| formula | symmetry | functional | result |
|---|---|---|---|
| rhombohedral MgSc₂C | R3̄m | r2SCAN | density 2.720 g/cm^3; average nearest-neighbor distance 2.533 Å; cell length a 3.311 Å; c 24.35 Å; avg. NN distance at the C site (6 neighbors) 2.273 Å |
| tetragonal La₂Pd₄InGa₃ | P4̄m2 | r2SCAN | L* 82; redness (a*) -2; b* coordinate in CIELAB colour space 19; CIELAB chroma 19 |